Formula, Symmetry, System, Method, Remark, Result, measured
ordered In0.25Al0.75As, No. 215, +1.6% uniaxial strain along [001], r2SCAN, -, frequency of the lowest Γ-point optical mode (negative values denote imaginary frequencies) 76.05 cm^-1; directionally averaged lattice thermal conductivity κL at 300 K 30.67 W m-1 K-1; lattice thermal conductivity κ⊥ (normal to c) at 300 K 30.45 W m-1 K-1; lattice thermal conductivity in the c direction at 300 K 31.12 W m-1 K-1; average lattice thermal conductivity of the isotopically pure crystal at 300 K 30.76 W m-1 K-1, -
CaZnW2O8, I-4, -, r2SCAN, -, CBM effective mass 1.02 mₑ, -
Sr2Te2S5, P-1, -, r2SCAN+rVV10, -, C11 52.6 GPa; C12 27.9 GPa; C13 21.5 GPa; C22 56.2 GPa; C23 24.9 GPa; C33 56.8 GPa, -
"Immm LiC(101) on Cc Cu2GeS3(010), fit 2", -, -, r2SCAN+rVV10, -, ideal work of separation (W_sep) 0.715 J m⁻²; minimum atom–atom distance between film and substrate 1.97 Å; interface dipole -2.26 eV, -
ordered SnTe0.5Se0.5, No. 26, -, r2SCAN+rVV10, -, V/N 30.0 A^3/atom, -
half-Heusler LiMgBi, -, -, r2SCAN+rVV10, -, calculated minimum direct band gap 1.10 eV; calculated band gap in the presence of spin-orbit coupling 0.53 eV, band gap 0.4 eV (antifluorite type)
AgCuSc2O4, No. 187, -, HSE06, -, calculated minimum direct band gap 3.57 eV; calculated band gap in the presence of spin-orbit coupling 3.06 eV, -
MgMn2O8, -, "Re incorporated on the Mn sublattice in a sheet, 1 in 6", HSE06, doubtful: it includes the strain energy of another functional's geometry, ΔE_sub -5.00 eV, -
SnS2, No. 227, interstitial Sn, HSE06, -, ε(4+/2+) − Ev 0.83 eV; Ec − ε(4+/2+) 1.24 eV, -
ordered Mn3In0.5Ga0.5C, No. 225, -2% uniaxial strain along [001], PET-OMat-S (machine-learned potential), -, frequency of the lowest Γ-point optical mode (negative values denote imaginary frequencies) 117.5 cm^-1, -
beta-Cr2N, No. 162, "W incorporated on the Cr sublattice, 1 in 18", SCAN, doubtful: it includes the strain energy of another functional's geometry, ΔE_sub 0.65 eV, -
Cr5Ir6Al, Immm, -, r2SCAN, -, product of resistivity and electron mean free path along the least favourable axis 32.2 ×10⁻¹⁶ Ω m², -